DFT results

r²SCAN gives Al3W4Ti2C3 in C2/c an E_above_hull of 90 meV per atom, a cohesive energy of 6.59 eV per atom, a N(EF) of 0.41 per eV per atom, a band value of the electronic specific heat coefficient of 11.5 mJ/(mol K²), a density ρ of 9.91 g/cc and a formation energy with SOC of -0.339 eV per atom. r²SCAN gives RhMnHf2 in P4/mmm an absolute entropy at 298.15 K of 135.20 J/(mol K).